First-principles data

Compound; Space group; Method; Result
Zr5ZnAs3; P6_3/mcm, No. 193; DFT (r2SCAN); cell volume V (18 atoms) 332.5 Å³
ZrNi2Sb; P63/mmc; r²SCAN+rVV10; cell volume V (8 atoms) 125.1 Å³
KTl4S2I; I4/mcm, No. 140; r²SCAN+rVV10; unit cell volume (32 atoms) 970.9 Å³
NiSiF6; P4/mmm, No. 123; DFT (LDA); "volume of the unit cell 108.1 Å³; number of atoms in the cell 8; volume per atom 13.51 Å³"